Calculations on TiTaW4 (space group Cmmm) with PET-OMAD-S (machine-learned potential) yield a cell volume of 191.7 Å³ and a number of formula units Z of 2. Calculations on PdAu2In (space group F-43m) with r2SCAN-L yield a unit cell volume (Z = 4) of 288.0 Å³. Calculations on ordered Hf0.5Ti0.5Si (space group Pmc21) with CHGNet 0.3.0 (machine-learned potential) yield a volume of the conventional unit cell (8 atoms) of 129.3 Å³. Calculations on dizirconium carbide (space group R-3m) with DFT (r2SCAN) yield a volume of the unit cell (hexagonal axes) of 156.2 Å³, a number of atoms in the cell of 9 and a volume per atom of 17.35 Å³. Calculations on SnGe3S4Se2Te2 (space group Cm) with r2SCAN+D3(BJ) yield a volume of the conventional unit cell of 592.6 Å³ and a number of formula units Z of 2. Calculations on Ba2Rh3Bi4 (space group Fmmm) with r2SCAN+rVV10 yield a conventional cell volume of 969.8 Å³ and a number of formula units Z of 4. With SevenNet-0 (machine-learned potential), we obtain for ilmenite-type nickel titanate a cell volume (hexagonal axes, 30 atoms) of 311.7 Å³. Calculations on GaBP2 (space group R3m) with revTPSS yield a unit cell volume (hexagonal axes) of 378.2 Å³, a number of atoms in the cell of 24 and a volume per atom of 15.76 Å³. Calculations on Cd2Pb2SSe3 (space group P3m1) with DFT (LDA) yield a unit-cell volume of 242.0 Å³ and a number of formula units Z of 1. With SevenNet-l3i5 (machine-learned potential), we obtain for Hf2CoNiSi4 (space group Pm) a volume of the unit cell of 114.2 Å³, a number of formula units Z of 1 and a volume per atom of 14.27 Å³. With DFT (r2SCAN), we obtain for Au2MgSiTe4 (space group I-4) a volume of the unit cell (Z = 2) of 487.7 Å³ and a volume per atom of 30.48 Å³. Calculations on perovskite-type RbNbO3 (space group Amm2) with MACE-MPA-0 (machine-learned potential) yield a cell volume V of 146.0 Å³ and a number of atoms in the cell of 10. Calculations on aluminum phosphate (space group Pnma) with PET-OMat-S (machine-learned potential) yield a volume of the conventional unit cell of 246.0 Å³, a number of formula units Z of 4 and a volume per atom of 10.25 Å³. With DFT-PBEsol, we obtain for SrPdPt2O6 (space group Cmmm) a conventional cell volume of 243.3 Å³ and a number of formula units Z of 2. Calculations on tetragonal strontium carbide with rSCAN yield a unit cell volume of 114.0 Å³ and a number of formula units Z of 2. With DFT (r2SCAN), we obtain for PdAuRe2N4 (space group P-3m1) a volume of the unit cell of 91.36 Å³ and a number of formula units Z of 1.